DFT-HSE06 gives Cs2F6LaRb (#14) a theoretical least direct gap of 8.15 eV and a theoretical band gap with spin-orbit coupling of 8.06 eV.
DFT-HSE06 predicts that F3NbO2Rb2 (#62) has a theoretical least direct gap of 4.70 eV and a theoretical band gap with spin-orbit coupling of 4.70 eV.
r2SCAN+U gives Fr2CuCr4O14·2H2O (#2) a theoretical least direct gap of 1.60 eV and a theoretical band gap with spin-orbit coupling of 1.58 eV.
DFT-HSE06 predicts that Cu3LaO6Sr2 (#123) has a theoretical least direct gap of 2.91 eV.
DFT-HSE06 gives BiCaI6Tl (#149) a theoretical least direct gap of 3.14 eV, a theoretical band gap with spin-orbit coupling of 1.83 eV and a theoretical least direct gap with spin-orbit coupling of 2.08 eV.
DFT-HSE06 predicts that NaMnVSe3 (P21/m) has a theoretical least direct gap of 0.36 eV.
DFT-HSE06 gives BrClOV (#5) a theoretical least direct gap of 2.78 eV.
DFT-HSE06 predicts that Ag2CuFeO4 (#10) has a theoretical least direct gap of 1.39 eV.
DFT-HSE06 gives Br6CeLiSn (#163) a theoretical least direct gap of 3.72 eV.
DFT-HSE06 predicts that Ag3F7Mg (#12) has a theoretical least direct gap of 1.61 eV.
DFT-HSE06 gives Cl6Li2MnTl (#2) a theoretical least direct gap of 1.28 eV and a theoretical band gap with spin-orbit coupling of 1.12 eV.
DFT-HSE06 gives C14H15BrN2O4 (P21) a theoretical least direct gap of 5.13 eV and a theoretical band gap with spin-orbit coupling of 4.99 eV.
DFT-HSE06 gives KBi(SO4)Cl2 (P212121) a theoretical least direct gap of 5.40 eV, a theoretical band gap with spin-orbit coupling of 4.30 eV and a theoretical least direct gap with spin-orbit coupling of 4.40 eV.